Calculated properties

Li4NbFe3O8 [C2/m] was studied in PBE+U, where its volume of the unit cell equals 316.8 Å³ and its number of formula units Z equals 2.
RuNi2Si6 [P-3m1] was studied in SevenNet-0 (machine-learned potential), where its volume of the unit cell (9 atoms) equals 125.6 Å³ and its volume per atom equals 13.95 Å³.
Within PET-OMAD-S (machine-learned potential), BiAs3Se6 [P21/m] is found to have a conventional cell volume (Z = 2) of 490.8 Å³.
CsCl-type IrAl was studied in LDA, where its unit cell volume (2 atoms) equals 26.41 Å³ and its volume per atom equals 13.20 Å³.
Within PBEsol, Hg2Zn5S6Te [R3m] is found to have a conventional cell volume (hexagonal axes) of 926.4 Å³, a number of atoms in the cell of 42 and a volume per atom of 22.06 Å³.
Bi4CuCoO8 [P-4] was studied in r2SCAN, where its unit-cell volume (28 atoms) equals 432.6 Å³ and its volume per atom equals 15.45 Å³.
Cd2PbSiSb4 [I-42m] was studied in r2SCAN, where its cell volume V equals 535.0 Å³, its number of formula units Z equals 2 and its volume per atom equals 33.44 Å³.
Within r2SCAN+rVV10, KNa4CuO2Se [P4/mmm] is found to have a unit cell volume of 183.6 Å³ and a number of formula units Z of 1.
Cs2Ag2TiS4 [P42/mcm] was studied in optB86b-vdW, where its cell volume V equals 488.3 Å³, its number of formula units Z equals 2 and its volume per atom equals 27.13 Å³.
Within PBE+D3(BJ), HfSTe [P3m1] is found to have a unit cell volume of 75.36 Å³ and a number of formula units Z of 1.
Ga3O3N [R-3m] was studied in PBEsol, where its volume of the conventional unit cell (hexagonal axes, 42 atoms) equals 432.2 Å³ and its volume per atom equals 10.29 Å³.
ZrRh6Au2 [Immm] was studied in PBEsol, where its volume of the unit cell (18 atoms) equals 270.8 Å³ and its volume per atom equals 15.05 Å³.
Within CHGNet 0.3.0 (machine-learned potential), SnWO5 [Pmm2] is found to have a volume of the conventional unit cell of 184.7 Å³ and a number of atoms in the cell of 14.
Ca2SnSiO6 [C2/m] was studied in r2SCAN, where its volume of the conventional unit cell (20 atoms) equals 215.2 Å³.
Nb16CuPt [Cmmm] was studied in r2SCAN+D3(BJ), where its unit cell volume (Z = 2) equals 618.8 Å³ and its volume per atom equals 17.19 Å³.
Within r2SCAN+rVV10, CdGa4Sb4Se [R3m] is found to have a unit cell volume (hexagonal axes) of 853.5 Å³, a number of atoms in the cell of 30 and a volume per atom of 28.45 Å³.
TlZrTe2 [P63/mmc] was studied in r2SCAN, where its volume of the conventional unit cell equals 245.7 Å³ and its number of atoms in the cell equals 8.
CsRb3Cu2Sn2 [Pm] was studied in r2SCAN, where its volume of the conventional unit cell (8 atoms) equals 317.6 Å³ and its volume per atom equals 39.71 Å³.
Within PBEsol, Cr2GaN MAX phase is found to have a unit-cell volume of 87.20 Å³, a number of atoms in the cell of 8 and a volume per atom of 10.90 Å³.
Within optB88-vdW, V4GaC2As [P-6m2] is found to have a volume of the unit cell (Z = 1) of 95.95 Å³.
HfTaMnFe [P4mm] was studied in r2SCAN, where its volume of the unit cell (4 atoms) equals 59.00 Å³ and its volume per atom equals 14.75 Å³.
Within r2SCAN, Li3ScU2Se6 [C2/m] is found to have a cell volume V (Z = 2) of 559.9 Å³.
VMoCu2Al2 [P4mm] was studied in r2SCAN, where its volume of the conventional unit cell equals 81.94 Å³, its number of formula units Z equals 1 and its volume per atom equals 13.66 Å³.
zinc-blende cadmium(II) telluride was studied in r2SCAN, where its conventional cell volume equals 282.0 Å³, its number of formula units Z equals 4 and its volume per atom equals 35.25 Å³.